Computed values

When ScRh3V4O16 [C2/m] is calculated with LDA, the total magnetization is 0.00 μB per formula unit. When La2BiO2 [Cmme] is calculated with r²SCAN, the magnetic moment is 0.00 μB per formula unit.